Calculated properties

compound  space group  method  remark  result
hexagonal thorium ruthenium boride ThRu₃B₂  P6/mmm, #191  DFT-r2SCAN  -  cell volume V 81.02 Å³; number of formula units Z 1
trigonal LiScSTe  P3m1, #156  DFT-r2SCAN  -  unit cell volume 95.88 Å³; number of formula units Z 1
orthorhombic intermetallic RuCuAl₁₂  Amm2, #38  DFT-PBE  -  unit cell volume (Z = 2) 447.9 Å³; volume per atom 16.00 Å³
monoclinic Li₆H₅F  C2/m, #12  DFT (LDA)  -  volume of the conventional unit cell (24 atoms) 185.5 Å³; volume per atom 7.729 Å³
rhombohedral InGa₆P₃As₄  R3m, #160  DFT-r2SCAN  -  unit-cell volume (hexagonal axes) 941.7 Å³; number of atoms in the cell 42
cubic hafnium platinum silicide HfPtSi  F-43m, #216  vdW-DF-cx  -  cell volume V 224.0 Å³; number of atoms in the cell 12; volume per atom 18.66 Å³
Lu2NiTiO6  R3  r2SCAN+U  -  volume of the conventional unit cell (hexagonal axes, Z = 3) 345.9 Å³
CeRu4Sb12  Im-3  DFT-r2SCAN  -  volume of the unit cell (Z = 2) 811.6 Å³
hexagonal NbN (niobium mononitride)  P6₃mc, #186  DFT-PBE  -  unit cell volume (Z = 2) 53.11 Å³
tetragonal intermetallic Mo₂Ag₂CoAl₃  P4mm, #99  DFT-PBEsol  -  unit cell volume 118.0 Å³; number of formula units Z 1
trigonal Al₂NP  P3m1, #156  rev-vdW-DF2  -  unit-cell volume (4 atoms) 60.50 Å³
tetragonal Ti₂SiGeO₈  I-4m2, #119  DFT-r2SCAN  -  cell volume V 241.8 Å³; number of formula units Z 2
tetragonal InNbO₄ (indium niobate)  P-4m2, #115  AM05  -  cell volume V (Z = 1) 67.15 Å³
cubic barium calcium fluoride BaCa₃F₈  Pm-3m, #221  DFT-r2SCAN  -  unit cell volume 179.8 Å³; number of formula units Z 1
rhombohedral palladium nickel germanide PdNi₂Ge₄  R-3m, #166  MACE-MPA-0 (machine-learned potential)  -  unit cell volume (hexagonal axes) 329.3 Å³; number of formula units Z 3
orthorhombic intermetallic LaNi₄Al  Cmmm, #65  DFT-r2SCAN  -  cell volume V (12 atoms) 175.4 Å³
TiTaNbCo9  P4mm  PW91  -  conventional cell volume 140.9 Å³; number of atoms in the cell 12
Ta3Te2Se4  Cm  DFT (LDA)  -  unit cell volume (Z = 2) 401.9 Å³
hexagonal barium lithium silicide BaLiSi  P6₃/mmc, #194  DFT-r2SCAN  doubtful: it relaxed to a cell whose proportions differ from the given one's by over 8%  unit cell volume 175.8 Å³; number of atoms in the cell 6; volume per atom 29.29 Å³
Ge3C  P3m1  DFT-r2SCAN  -  unit cell volume 149.2 Å³; number of atoms in the cell 8
GaAl2P3  Immm  DFT-r2SCAN  -  cell volume V 196.3 Å³; number of atoms in the cell 12
orthorhombic zirconium hafnium niobium nitride ZrHf₂Nb₂N₅  Imm2, #44  DFT-PBE  -  cell volume (Z = 2) 229.1 Å³
monoclinic Pb₃Sn₃S₄Se₂  C2/m, #12  DFT-PBEsol  -  unit cell volume (24 atoms) 613.2 Å³; volume per atom 25.55 Å³
trigonal MoZr₂Se₃Te₃  P3m1, #156  rev-vdW-DF2  -  unit cell volume (9 atoms) 227.0 Å³
rhombohedral intermetallic Sr₃YAl₈  R3m, #160  DFT-r2SCAN  -  cell volume V (hexagonal axes) 811.4 Å³; number of atoms in the cell 36
cubic silicon pyrophosphate  Pa-3, #205  vdW-DF2  -  unit cell volume 467.6 Å³; number of formula units Z 4
rhombohedral In₄BPSb₄  R3m, #160  DFT-HSE06  -  unit-cell volume (hexagonal axes) 889.4 Å³; number of formula units Z 3
monoclinic hafnium nickel boride Hf₄NiB  P2₁/m, #11  DFT-r2SCAN  -  unit cell volume (12 atoms) 210.0 Å³; volume per atom 17.50 Å³
tetragonal intermetallic Li₅Pt  P4/mmm, #123  DFT-PBEsol  -  unit cell volume 97.81 Å³; number of atoms in the cell 6
MgC4O4  I41/amd  DFT-PBEsol  -  conventional cell volume (Z = 4) 408.3 Å³
cubic vanadium cadmium mercury germanide V₁₂CdHgGe₂  Fm-3, #202  PET-OMAD-S (machine-learned potential)  -  unit-cell volume 880.9 Å³; number of formula units Z 4
Co3O4  Fd-3m  DFT-PBEsol  -  unit cell volume (Z = 8) 509.0 Å³